Calculations on the 119Sn Mössbauer spectrum of Mg3Au4Sn (space group Im-3m) with r²SCAN yield a Sn isomer shift relative to CaSnO₃ or SnO₂ of 2.00 mm/s and a quadrupolar splitting for Sn of 0.00 mm/s.
With r²SCAN, we obtain for Zr6AgSn (space group Pm-3) a formation energy per atom of -0.23 eV atom⁻¹.
Calculations on tantalum monoxide (TaO) (space group No. 221) with r²SCAN yield a Ta RMS displacement per axis at 0 K of 0.027 angstrom and an O RMS displacement per axis at 0 K of 0.051 angstrom.
With r²SCAN, we obtain for Au₄In₃Sn₃ (space group No. 8) a width of the hyperbolic region of 0.00 eV and an interband ε2 averaged over 800–2500 nm of 57.
Calculations on Cm (space group Fm-3m) with r²SCAN yield a nearest neighbours (Cm–Cm) of 3.54 Å.
With r2SCAN+rVV10 with HSE06 band edges, we obtain for P213 CoSi(110) on R-3m KTbS2(10-14) (remark: this method failed a lab check: a barrier's change between two metals on one substrate; 4f levels left out) an electron Schottky barrier of 1.22 eV and a hole Schottky barrier of 1.92 eV.
Calculations on Mn2Co3NiAu2N (space group Fmm2) (-0.75% biaxial strain in the (001) plane) with PBEsol yield a magnetization M of 1.10 μB per atom.
With HSE06, we obtain for a complex of an O vacancy and an O vacancy in zircon-type hafnium silicate an Eb (energy released on pairing) for Fermi energy at the valence band edge of 0.92 eV, an Eb (energy released on pairing) for Fermi energy at mid-gap of 0.64 eV and an Eb (energy released on pairing) for neutral defects of 0.18 eV.